Computed values

D022 NbAl$_{3}$
functional: DFT-HSE06
cell volume V (Z = 2): 125.8 Å³

NbAg$_{3}$Au [Cm]
functional: r2SCAN+SOC
cell volume V (Z = 2): 172.5 Å³

Ca3SmSb3 [Cc]
functional: r2SCAN+rVV10
volume of the unit cell: 836.4 Å³
number of atoms in the cell: 28

SrMn$_{2}$As$_{2}$O$_{8}$ [R$\bar{3}$]
functional: PBE+U
unit cell volume (hexagonal axes, Z = 3): 521.0 Å³

CuInGa$_{3}$ [P2$_{1}$/m]
functional: r2SCAN+SOC
unit cell volume (Z = 2): 177.7 Å³

Ca$_{4}$NiO$_{6}$ [R$\bar{3}$c]
functional: SCAN+rVV10
unit cell volume (hexagonal axes, Z = 6): 789.9 Å³
volume per atom: 11.97 Å³

pyrite-type RhSe2 [Pa-3]
functional: DFT-PBE
unit cell volume (12 atoms): 226.6 Å³
volume per atom: 18.88 Å³

Sn$_{3}$SiS$_{2}$F$_{6}$ [P31m]
functional: r2SCAN+rVV10
unit cell volume (12 atoms): 209.6 Å³

Al7AsSb6 [I-4m2]
functional: DFT-r2SCAN
conventional cell volume (28 atoms): 796.9 Å³

TiSiO4 [Cmmm]
functional: DFT-PBE
volume of the conventional unit cell: 112.3 Å³
number of formula units Z: 2

CuZn$_{7}$Al$_{7}$GeP$_{8}$S$_{8}$ [Cm]
functional: r2SCANh
conventional cell volume: 1269 Å³
number of atoms in the cell: 64

CdHgTeSe [R3m]
functional: DFT-PBE
unit-cell volume (hexagonal axes): 406.1 Å³
number of formula units Z: 3

LaSc2ZnN [P4/mmm]
functional: HISS
volume of the unit cell (5 atoms): 101.1 Å³
volume per atom: 20.22 Å³

C$_{2}$H$_{6}$Cl$_{2}$SSe [P2$_{1}$]
functional: rVV10
cell volume V (24 atoms): 336.1 Å³
volume per atom: 14.01 Å³

diamond-cubic Ge [Fd$\bar{3}$m]
functional: SCAN
unit cell volume: 183.4 Å³
number of atoms in the cell: 8

hexagonal FeScO$_{3}$
functional: DFT-r2SCAN
volume of the unit cell (Z = 6): 331.2 Å³
volume per atom: 11.04 Å³

bcc In
functional: DFT-PBEsol
conventional cell volume (2 atoms): 52.38 Å³

ScMnZn$_{17}$ [R3m]
functional: DFT-r2SCAN
volume of the conventional unit cell (hexagonal axes, Z = 3): 848.2 Å³

zincblende BAs
functional: DFT-r2SCAN
unit cell volume (8 atoms): 109.7 Å³
volume per atom: 13.71 Å³

zincblende MnTe
functional: DFT-PBEsol
volume of the conventional unit cell (Z = 4): 243.5 Å³
volume per atom: 30.44 Å³

Sc$_{5}$ZrN$_{4}$ [C2/m]
functional: DFT-r2SCAN
volume of the conventional unit cell: 281.8 Å³
number of formula units Z: 2

BaCo$_{4}$N$_{2}$ [I4$_{1}$/amd]
functional: DFT-r2SCAN
volume of the conventional unit cell (Z = 4): 390.6 Å³

Sr2CeF8 [I-42m]
functional: DFT-r2SCAN
conventional cell volume: 370.9 Å³
number of formula units Z: 2

3R-Nb$_{2}$CS$_{2}$
functional: r2SCAN+D3(BJ)
unit-cell volume (hexagonal axes, 15 atoms): 236.7 Å³

Au4ZnCdO8 [F-43m]
functional: DFT (LDA)
unit cell volume (56 atoms): 730.6 Å³
volume per atom: 13.05 Å³

Y$_{4}$InZn [P4/mmm]
functional: DFT (LDA)
volume of the unit cell: 152.1 Å³
number of atoms in the cell: 6

rutile HfO$_{2}$
functional: revPBE
unit cell volume (6 atoms): 77.85 Å³

PbS [P6$_{3}$/mmc]
functional: PET-MAD-S 1.6 (machine-learned potential)
unit cell volume: 129.8 Å³
number of formula units Z: 2
volume per atom: 32.46 Å³

Ag$_{3}$CuIn$_{2}$ [Pm]
functional: HISS
unit cell volume: 108.8 Å³
number of formula units Z: 1
volume per atom: 18.13 Å³

Gd$_{3}$Pd$_{3}$AlGa$_{2}$ [Amm2]
functional: PET-OMat-S (machine-learned potential)
unit-cell volume (Z = 2): 370.4 Å³

L21 ScNi$_{2}$Sn
functional: DFT-r2SCAN
unit cell volume: 239.5 Å³
number of formula units Z: 4

CaPbHf$_{2}$O$_{6}$ [Imm2]
functional: DFT (LDA)
unit cell volume: 256.7 Å³
number of atoms in the cell: 20